Computed values

[r²SCAN] Hf3SiO8 (space group C2): cell volume = 253.7 Å³, number of formula units Z = 2
[DFT-LDA] BiCsGaH (space group P3m1): cell volume (4 atoms) = 111.1 Å³
[GGA-PBEsol] CoNi6Pt (space group P4/mmm): cell volume = 88.29 Å³, number of formula units Z = 1
[HSEsol] AuKS (space group Cmcm): cell volume = 325.8 Å³, number of atoms in the cell = 12
[r²SCAN] In (space group R-3m): cell volume (hexagonal axes) = 81.45 Å³, number of atoms in the cell = 3
[r²SCAN] HfNdO6Sb (space group P312): cell volume = 126.4 Å³, number of atoms in the cell = 9, volume per atom = 14.04 Å³
[r²SCAN+D3(BJ)] Se4TaTe2Zr2 (space group P3m1): cell volume = 242.0 Å³, number of atoms in the cell = 9
[BEEF-vdW] Al3AuY3Zn2 (space group P-62m): cell volume = 186.0 Å³, number of formula units Z = 1
[GGA-PBEsol] AlB4Ir4Zn (space group C2/m): cell volume = 221.6 Å³, number of atoms in the cell = 20
[vdW-DF2] Sr3SnO4 (space group Amm2): cell volume (16 atoms) = 294.8 Å³
[HSE] CoPt2Pd (space group P-1): cell volume = 58.37 Å³, number of formula units Z = 1
[PET-MAD-S 1.6+D3(BJ) (machine-learned potential)] In8SSe6Te (space group Cm): cell volume (32 atoms) = 947.5 Å³